DFT results

Pt-Al compound Pt8Al21 (space group I4_1/a) by DFT (r2SCAN) => stiffness matrix element C16 1.9 GPa
LaCuZn11 (space group C2/m) by DFT (r2SCAN) => stiffness matrix element C11 144 GPa, stiffness matrix element C12 60.1 GPa, stiffness matrix element C13 59.2 GPa, stiffness matrix element C22 164 GPa, stiffness matrix element C23 59.5 GPa, stiffness matrix element C33 159 GPa
rubidium calcium bromide RbCaBr3 (space group Pnma) by r²SCAN+rVV10 => stiffness matrix element C44 9.0 GPa, stiffness matrix element C55 13.7 GPa, stiffness matrix element C66 11.5 GPa
manganese titanium oxide MnTi2O4 (space group I4_1/a) by r²SCAN+U => stiffness matrix element C16 1.8 GPa
sodium gold germanide NaAuGe (space group Imm2) by DFT (r2SCAN) => stiffness matrix element C44 24.7 GPa, stiffness matrix element C55 29.4 GPa, stiffness matrix element C66 19.2 GPa
yttrium tantalum oxide Y11Ta5O28 (space group Pm) by DFT (r2SCAN) => stiffness matrix element C46 -0.7 GPa
W-Ni-Pt compound WNi4Pt4 (space group I4/mmm) by DFT (r2SCAN) => stiffness matrix element C11 363 GPa, stiffness matrix element C12 153 GPa, stiffness matrix element C13 211 GPa, stiffness matrix element C33 364 GPa, stiffness matrix element C44 123 GPa, stiffness matrix element C66 64.5 GPa
As2 Pt1 Si3 (space group P1) by DFT (r2SCAN) => stiffness matrix element C45 -7.7 GPa, stiffness matrix element C46 -20.5 GPa, stiffness matrix element C56 5.2 GPa
niobium sulfide Nb3S5 (space group P1) by DFT (r2SCAN) => stiffness matrix element C24 13.0 GPa, stiffness matrix element C25 -1.1 GPa, stiffness matrix element C26 -2.7 GPa, stiffness matrix element C34 24.3 GPa, stiffness matrix element C35 4.0 GPa, stiffness matrix element C36 -2.3 GPa
K2 P2 S7 Sm1 (space group C2) by r²SCAN+rVV10 => stiffness matrix element C11 61.1 GPa, stiffness matrix element C12 12.7 GPa, stiffness matrix element C13 7.0 GPa, stiffness matrix element C22 52.5 GPa, stiffness matrix element C23 8.7 GPa, stiffness matrix element C33 29.5 GPa
Ta-Ni compound Ta5Ni (space group C2/m) by DFT (r2SCAN) => stiffness matrix element C11 282 GPa, stiffness matrix element C12 190 GPa, stiffness matrix element C13 146 GPa, stiffness matrix element C22 276 GPa, stiffness matrix element C23 160 GPa, stiffness matrix element C33 313 GPa
silver gold sulfide Ag5Au3S4 (space group P1) by DFT (r2SCAN) => stiffness matrix element C24 4.5 GPa, stiffness matrix element C25 -8.0 GPa, stiffness matrix element C26 -3.3 GPa, stiffness matrix element C34 4.0 GPa, stiffness matrix element C35 -4.0 GPa, stiffness matrix element C36 -4.6 GPa